Calculated properties

| Compound | Symmetry | System | Theory | Remark | Result |
|---|---|---|---|---|---|
| InGa5Se5S | #8 | under 2 GPa pressure | r²SCAN+D3(BJ) | - | first-shell Se bond distance (max.) 2.617 Å; volume strain εV -5.569 % |
| BaCaBi | #129 | - | r²SCAN+rVV10 | - | net magnetization 0.33 μB/atom |
| Ba5Pt2Ga2O5 | #123 | (112) surface plane | r2SCAN | - | vacuum work function 1.95 eV |
| BaSi2P2 | #105 | substitutional Ge on the P site (Ge_P) | r²SCAN with HSE06 band edges | - | no. of unpaired electrons for defect charge 0 1; no. of unpaired electrons for defect charge -1 0.00 |
| Mg6AlO8 | #225 | - | r2SCAN | - | plasma frequency ωp 1.46 eV; Fermi velocity vF (rms) 1.45 ×10⁵ m/s; ρ·λ 37.0 ×10⁻¹⁶ Ω m²; transport spin polarization Pt -96 % |
| Zr2Ti2Zn | #65 | lattice fixed to that of Zr2Ti2Ag | HSE06 | - | density of states within about 0.2 eV of the Fermi energy 0.774 states/eV per atom |
| Ti4Zn5 | #139 | - | r2SCAN | - | net magnetization 0.00 μB/atom |
| Cd2AuGaTe4 | #121 | - | r²SCAN+rVV10 | - | atomic volume 32.0 A^3/atom |
| Ba2LaRuO6 | R-3 | +2% uniaxial strain along [11-20], other dimensions held | optB88-vdW | not the ground state | computed energy gap 0.17 eV |
| c-elemental silicon | - | complex of substitutional Sn and substitutional Ga (Sn_Si–Ga_Si) | HSE06 | - | net spin magnetic moment ms at defect charge 0 1 μB; net spin magnetic moment ms at defect charge -1 0 μB |
| monolayer MoSe2 on NiSi2(111) | - | - | r²SCAN+rVV10 | - | ideal work of separation (unrelaxed) 0.379 J/m²; vertical distance between the monolayer and the surface 3.099 Å; contact work function 4.664 eV; change in vacuum level upon adsorption of the 2D material -0.133 eV |
| BiMnSe2Br | #62 | - | r²SCAN+rVV10 | - | mean force-constant self-term for Bi 100 N/m; mean force-constant self-term for Mn 63 N/m; mean force-constant self-term for Se 99 N/m; mean force-constant self-term for Br 49 N/m |
| BaCuTaS4 | #11 | - | r²SCAN+rVV10 | - | atomic volume 24.4 A^3/atom |
| YMg2Au3 | #164 | - | r2SCAN | - | C11 142 GPa; C12 64.8 GPa; C13 69.9 GPa; C33 90.5 GPa; C44 30.8 GPa; C14 12.3 GPa |
| LiPN2 | I-42d | - | r²SCAN+rVV10 | - | bulk modulus 148 GPa |
| Sc3Pt2Sn3 | #189 | (10-10) surface plane, 12.8 Å thick film | WC | - | density of states within about 0.2 eV of the Fermi energy 0.525 states/eV per atom |